## Y₄Pt in I4/m
r2SCAN results
C16: 15.7 GPa

## CuGa₅Te₈ in C2
HSE06 results
calculated lowest direct bandgap: 0.83 eV
calculated electronic band gap E_g with SOC included: 0.62 eV
calculated E_g^dir (with SOC): 0.62 eV